Calculated properties

With HSE12, we obtain for LaCu2Ga2 in No. 129 a unit-cell volume (Z = 2) of 187.1 Å³. With r2SCAN, we obtain for ScNiRhAu in No. 47 a unit cell volume (Z = 1) of 59.60 Å³. Calculations on Nb10MoWSn4 in No. 121 with r2SCAN yield a unit cell volume (32 atoms) of 583.4 Å³ and a volume per atom of 18.23 Å³. With PBEsol, we obtain for NaLaSn2O6 in No. 123 a unit-cell volume of 132.1 Å³, a number of formula units Z of 1 and a volume per atom of 13.21 Å³. Calculations on SnGe2Te3 in P4/mmm with PBEsol yield a unit cell volume (Z = 2) of 332.2 Å³. Calculations on Cs2SnGeCl6 in No. 83 with MACE-MPA-0 (machine-learned potential) yield a conventional cell volume (10 atoms) of 332.0 Å³ and a volume per atom of 33.20 Å³. With LDA, we obtain for Cu2CdSiSSe3 in No. 8 a unit cell volume (16 atoms) of 330.6 Å³. With PET-OMat-S (machine-learned potential), we obtain for Sr2SbI in R-3m a unit cell volume (hexagonal axes) of 491.7 Å³ and a number of atoms in the cell of 12.